Simulation summary

## Sc2AlN3 [P-3m1, no. 164], -1.5% biaxial strain in the (0001) plane, other dimensions held
DFT-HSE06 results
theoretical smallest direct gap: 2.968 eV

## MnGa [Cmcm, no. 63]
DFT-PBEsol results
density of states within about 0.2 eV of the Fermi level: 0.543 states/eV per atom
mean Fermi velocity: 3.598 10⁵ m/s
spin polarisation near the Fermi level: -7.38 %
largest spin moment on one atom: 2.530 μB

## MnNi5Te [P4/mmm, no. 123]
DFT-r2SCAN results
states at the Fermi level per eV per atom of its element (Mn 3d): 0.12
states at the Fermi level per eV per atom of its element (Ni 3d): 0.60
states at the Fermi level per eV per atom of its element (Te 5s): 0.023
states at the Fermi level per eV per atom of its element (Te 5p): 0.29

## LaRhCuGa2 [I-4m2, no. 119]
DFT-r2SCAN results
width of hyperbolic range: 0.00 eV
mean interband ε2 from 800 to 2500 nm: 40

## CuF3 [R-3c]
DFT-r2SCAN results
rms displacement along one axis at 0 K (Cu): 0.036 Å
rms displacement along one axis at 0 K (F): 0.060 Å

## Nb3B2 [P4/mbm, no. 127]
DFT-r2SCAN results
volume: 13 Å³ per atom

## Rb2NaCuCl6 [Fm-3m, no. 225]
r2SCAN+rVV10 results
net moment: 0.0 μB per atom

## Sr2MgTeO6 [C2/m, no. 12], Te_Mg
DFT-HSE06 results
transition level above valence band (+4/+2): 1.70 eV
transition level below conduction band (+4/+2): 2.88 eV